Calculated properties

r2SCAN meta-GGA gives HfPbS3 (Pnma, No. 62) (temperature: 300, carriers: holes, doping: 19) an AMSET hole mobility along the second-best axis at 300 K of 15 cm2/V·s, a fraction of hole scattering due to polar phonons in the pure crystal at 300 K of 98 %, a Fröhlich scattering rate for holes in the pristine material at 300 K of 151.3 per ps, a hole mobility at p = 10¹⁹ cm⁻³ and 300 K (AMSET) of 12 cm2/V·s, a σ (p = 10¹⁹ cm⁻³, 300 K, AMSET) of 19 S/cm and a doping-optimised p-type AMSET power factor along the most favourable axis at 300 K of 6.9 μW/(cm K²).